Simulation summary

Within r2SCAN meta-GGA, Mg3Zn2 (space group No. 71) is found to have a volume of the conventional unit cell of 190.8 Å³, a number of formula units Z of 2 and a volume per atom of 19.08 Å³. Within PET-OMat-S (machine-learned potential), BaZrTe3 (space group No. 194) is found to have a volume of the conventional unit cell (Z = 2) of 351.0 Å³. Within r²SCAN+rVV10, Sn2Ge3Si14 (space group No. 20) is found to have a volume of the conventional unit cell of 1668 Å³ and a number of atoms in the cell of 76. SrRh2GeP (space group I4mm) was studied in r2SCAN meta-GGA, where its volume of the conventional unit cell (Z = 2) equals 191.5 Å³ and its volume per atom equals 19.15 Å³. CsRbGeBr4 (space group I4mm) was studied in r2SCAN meta-GGA, where its volume of the conventional unit cell (14 atoms) equals 531.4 Å³. Within r2SCAN meta-GGA, LuCrB4 (space group Pbam) is found to have a volume of the conventional unit cell (24 atoms) of 225.6 Å³. Within r2SCAN meta-GGA, Cu2Au3Sn (space group No. 65) is found to have a volume of the conventional unit cell of 197.7 Å³ and a number of formula units Z of 2. Within AM05, CuPt7 (space group Fm-3m) is found to have a volume of the conventional unit cell of 463.9 Å³ and a number of atoms in the cell of 32. TiHfCN (space group No. 123) was studied in DFT-LDA, where its volume of the conventional unit cell (4 atoms) equals 42.16 Å³. Al3Te4 (space group No. 227) was studied in GGA-PBE, where its volume of the conventional unit cell (Z = 8) equals 1602 Å³. Within r2SCAN meta-GGA, VFe3Ni12 (space group No. 123) is found to have a volume of the conventional unit cell of 173.8 Å³ and a number of atoms in the cell of 16. wurtzite AlAs (space group P63mc) was studied in GGA-PBEsol (remark: doubtful), where its volume of the conventional unit cell (Z = 2) equals 91.84 Å³. Within PBEsol, at 300 K with vibrations, on the crystal relaxed again in that, diamond cubic Si (space group Fd-3m) is found to have a volume of the conventional unit cell (8 atoms) of 161.3 Å³ and a volume per atom of 20.16 Å³. Within r²SCAN+rVV10, BiGa2Se4 (space group No. 126) is found to have a volume of the conventional unit cell (28 atoms) of 754.0 Å³. Within r2SCAN meta-GGA, Am2ON (space group No. 166) is found to have a volume of the conventional unit cell (hexagonal axes, Z = 3) of 191.4 Å³ and a volume per atom of 15.95 Å³. Ga3AlN3Sb (space group No. 156) was studied in PET-OMAD-S (machine-learned potential), where its volume of the conventional unit cell (Z = 1) equals 117.1 Å³. CuInSnSe4 (space group I-4) was studied in HSEsol, where its volume of the conventional unit cell (14 atoms) equals 360.1 Å³. Nb3Te4S2 (space group No. 12) was studied in r²SCAN+rVV10, where its volume of the conventional unit cell equals 446.2 Å³ and its number of atoms in the cell equals 18. AlB5N5Sb (space group No. 187) was studied in rev-vdW-DF2, where its volume of the conventional unit cell equals 164.4 Å³ and its number of formula units Z equals 1. Within PBE0, K2NiF4-type Ca2SiO4 is found to have a volume of the conventional unit cell of 147.8 Å³, a number of formula units Z of 2 and a volume per atom of 10.56 Å³. SiO(SO3) (space group No. 82) was studied in r²SCAN+rVV10, where its volume of the conventional unit cell (Z = 8) equals 686.9 Å³. CoBe6 (space group No. 148) was studied in DFT-LDA, where its volume of the conventional unit cell (hexagonal axes, 21 atoms) equals 164.6 Å³ and its volume per atom equals 7.840 Å³. Within r2SCAN meta-GGA, Sr2Mn4GeP3 (space group No. 156) is found to have a volume of the conventional unit cell (10 atoms) of 215.3 Å³. LaPtSi3 (space group No. 42) was studied in HSE06 hybrid DFT, where its volume of the conventional unit cell equals 364.1 Å³ and its number of formula units Z equals 4.